DFT results

Calculations on orthorhombic SrCuScTeS2 (Cmcm) with DFT (r2SCAN) yield a Cu–S nearest-neighbor distance of 2.29 Å, a Cu–Te nearest-neighbor distance of 2.57 Å, a Sc–S nearest-neighbor distance of 2.64 Å and a Sr–S nearest-neighbor distance of 3.03 Å.

Calculations on orthorhombic YZrIr (Pnma) with DFT (r2SCAN) yield a Zr–Ir nearest-neighbor distance of 2.63 Å and an Y–Ir nearest-neighbor distance of 2.85 Å.

Calculations on rhombohedral Co2CrTi3(PO4)6 (R3) with r2SCAN+U yield a P–O nearest-neighbor distance of 1.50 Å, a Ti–O nearest-neighbor distance of 1.86 Å, a Cr–O nearest-neighbor distance of 1.94 Å and a Co–O nearest-neighbor distance of 2.14 Å.

Calculations on Sr4Pd5PtP6 (Immm) with DFT (r2SCAN) yield a smallest phosphorus–phosphorus separation d_min of 2.26 Å, a Pd–P nearest-neighbor distance of 2.40 Å, a Pt–P nearest-neighbor distance of 2.51 Å, a Sr–Pd nearest-neighbor distance of 3.13 Å and a Sr–P nearest-neighbor distance of 3.17 Å.

Calculations on monoclinic Rb2SiH2F4 (C2/m) with DFT (r2SCAN) yield a Si–H nearest-neighbor distance of 1.52 Å, a Si–F nearest-neighbor distance of 1.75 Å and a Rb–F nearest-neighbor distance of 2.87 Å.

With r2SCAN+U, we obtain for trigonal CoPdIrO6 (P-31c) an Ir–O nearest-neighbor distance of 1.93 Å, a Pd–O nearest-neighbor distance of 1.99 Å and a Co–O nearest-neighbor distance of 2.09 Å.

Calculations on orthorhombic C3H5N3O5Sr (Ima2) with r2SCAN+rVV10 yield an O–H nearest-neighbor distance of 0.98 Å, a N–H nearest-neighbor distance of 1.02 Å, a C–O nearest-neighbor distance of 1.26 Å, a C–N nearest-neighbor distance of 1.33 Å and a Sr–O nearest-neighbor distance of 2.56 Å.

With DFT (r2SCAN), we obtain for Nb6InBi (Pm-3) a smallest niobium–niobium separation d_min of 2.66 Å, a Nb–Bi nearest-neighbor distance of 2.98 Å and a Nb–In nearest-neighbor distance of 2.98 Å.

Calculations on Na3AmV2O8 (P21/c) with DFT (r2SCAN) yield a V–O nearest-neighbor distance of 1.67 Å, a Na–O nearest-neighbor distance of 2.29 Å and an Am–O nearest-neighbor distance of 2.33 Å.

With DFT (r2SCAN), we obtain for rhombohedral Ba8Sr6Ni (R-3) a Ba–Ni nearest-neighbor distance of 3.08 Å, a smallest strontium–strontium separation d_min of 4.36 Å and a Ba–Sr nearest-neighbor distance of 4.42 Å.

With r2SCAN+rVV10, we obtain for hexagonal CsScCl3 (P6_3/mmc) a Sc–Cl nearest-neighbor distance of 2.58 Å and a Cs–Cl nearest-neighbor distance of 3.65 Å.

With r2SCAN+U, we obtain for monoclinic LaMnTeO6 (C2/c) a Te–O nearest-neighbor distance of 1.89 Å, a Mn–O nearest-neighbor distance of 1.93 Å and a La–O nearest-neighbor distance of 2.42 Å.